Simulation summary

AgIrBa$_{2}$N in P4/mmm was studied in r²SCAN+rVV10, where its optical absorption per unit volume of a small spherical particle in water between 400 and 700 nm equals 20 μm²/μm³ and its optical absorption per unit volume of a small spherical particle in water between 700 and 1350 nm equals 6.6 μm²/μm³.
Fe$_{2}$Nb$_{2}$Ta$_{3}$ in I4/mmm was studied in r²SCAN, where its optical absorption per unit volume of a small spherical particle in water between 400 and 700 nm equals 12 μm²/μm³ and its optical absorption per unit volume of a small spherical particle in water between 700 and 1350 nm equals 3.4 μm²/μm³.
Within r²SCAN, Mg4PtAu3 in P4/mmm is found to have an optical absorption per unit volume of a small spherical particle in water between 400 and 700 nm of 12 μm²/μm³ and an optical absorption per unit volume of a small spherical particle in water between 700 and 1350 nm of 2.1 μm²/μm³.
Y3InO in P63/mmc was studied in r²SCAN, where its optical absorption per unit volume of a small spherical particle in water between 400 and 700 nm equals 22 μm²/μm³ and its optical absorption per unit volume of a small spherical particle in water between 700 and 1350 nm equals 6.9 μm²/μm³.